Calculated properties

TiCo3CuAl (Amm2) by MACE-MPA-0 (machine-learned potential) -> unit cell volume (12 atoms) 147.0 Å³
GaInSc2Se6 (P-3m1) by r2SCAN -> unit cell volume 260.9 Å³, number of formula units Z 1
CoNbSi2 (P4/nmm) by PBEsol -> unit cell volume 107.4 Å³, number of formula units Z 2
tungstic oxide (P4/nmm) by PBEsol -> unit cell volume (Z = 2) 111.5 Å³, volume per atom 13.94 Å³
AlIn3N4 (Pm) by PBE -> unit cell volume 116.0 Å³, number of formula units Z 1
Na4MnCl5 (Cmcm) by r2SCAN+U+rVV10 -> unit cell volume 863.2 Å³, number of formula units Z 4
wurtzite gallium monoarsenide (P63mc) by PET-MAD-S 1.6 (machine-learned potential) -> unit cell volume (Z = 2) 91.35 Å³, volume per atom 22.84 Å³
potassium tetrafluoroindate (I-4m2) by PBEsol -> unit cell volume 199.5 Å³, number of atoms in the cell 12, volume per atom 16.62 Å³
cubic perovskite BaMoO3 (Pm-3m) by vdW-DF-C09 -> unit cell volume 65.32 Å³, number of formula units Z 1, volume per atom 13.06 Å³
BiSbSeTe2 (P2/m) by rev-vdW-DF2 -> unit cell volume (Z = 2) 330.0 Å³
C10H12N2 (Cc) by PET-OMat-S+D3(BJ) (machine-learned potential) (remark: doubtful: it relaxed to a cell whose proportions differ from the given one's by over 8%) -> unit cell volume (Z = 4) 814.5 Å³
CuAsSe (Pnma) by MACE-MPA-0 (machine-learned potential) -> unit cell volume 266.0 Å³, number of atoms in the cell 12